DFT results

## C31H32BrN3O3 (space group P1)
r2SCAN+rVV10 results
formation energy relative to the convex hull: 206 meV per atom
cohesive energy (E_coh): 4.93 eV/atom
crystallographic density Dx: 1.47 g/cm^3

## sulvanite-type copper tantalum telluride
r2SCAN+rVV10 and r2SCAN results
largest longitudinal piezoelectric stress constant: 0.11 C/m2
maximum longitudinal piezoelectric coefficient d33*: 2.1 pC/N
maximum piezoelectric strain constant in shear: 3.7 pC/N
abs(dh): 0.0 pC/N
largest longitudinal open-circuit electric field per unit uniaxial stress: 26.0 mV m/N
maximum piezoelectric coupling k² for the thickness mode: 0.2 %

## Sr2MnPd3Sn4 (space group P-4m2)
DFT (r2SCAN) results
mean Bader charge on strontium atoms: 1.42 e
mean Bader charge on manganese atoms: 0.42 e
mean Bader charge on palladium atoms: -0.94 e
mean Bader charge on tin atoms: -0.11 e

## mullite-type Al5O6(BO3)
DFT (r2SCAN) results
frequency ω of the strongest infrared-active mode: 1281 1/cm
highest infrared intensity among the vibrational modes: 1200 km/mol
combined IR intensity of all vibrational modes: 11637 km/mol
highest polar longitudinal optical phonon frequency: 1440 1/cm

## SiP2O7 (space group P63/m)
DFT (r2SCAN) results
dNN(P–O): 1.51 Å
dNN(Si–O): 1.76 Å

## InAlN2 (space group Pmn2_1), neutral native nitrogen interstitial, 32-atom supercell, referenced to the pure elements
SOGGA11 results
remark: doubtful: it includes the strain energy of another functional's geometry
E_form: 4.71 eV

## Cd3AlGa2Bi3Te3 (space group Cm), Cm site ordering, fraction of unlike pairs = 56%
PET-MAD-S 1.6 (machine-learned potential) results
atomic volume: 33.7 Å³ per atom

## BaPt2P (space group I4_1/amd)
r2SCAN+rVV10 results
elastic constant C11: 156 GPa
elastic constant C12: 37.7 GPa
elastic constant C13: 72.5 GPa
elastic constant C33: 223 GPa
elastic constant C44: 13.3 GPa
elastic constant C66: 8.0 GPa

## DyIrSi (space group Pnma)
DFT (r2SCAN) results
L* (CIELAB colour): 70
CIELAB a*: -1
b* value: -1
chroma (C*ab): 1

## CaAl2P2 (space group P6_3/mmc), at a temperature of 300 K
DFT (r2SCAN) results
3rd-order/2nd-order force ratio in percent for thermal displacements with classical statistics: 17
Γ_4ph as a percentage of Γ_total for heat-carrying phonons: 7
off-diagonal contribution to lattice thermal conductivity in percent: 1

## Ag3Sn2Si3P6 (space group I-43m)
DFT (r2SCAN) results
rms atomic displacement of silver per Cartesian direction at 0 K: 0.046 Å
rms atomic displacement of tin per Cartesian direction at 0 K: 0.039 Å
rms atomic displacement of silicon per Cartesian direction at 0 K: 0.048 Å
rms atomic displacement of phosphorus per Cartesian direction at 0 K: 0.048 Å

## Mg2Ag4ZnGa2 (space group C2/m)
DFT (r2SCAN) results
atomic volume: 17.2 Å³ per atom